Task: estimate the r2SCAN+rVV10 result for C<sub>4</sub>H<sub>20</sub>N<sub>4</sub>O<sub>6</sub>P<sub>2</sub>Zn in P2<sub>1</sub>/c, no. 14.
Answer: formation energy per atom -0.69 eV atom⁻¹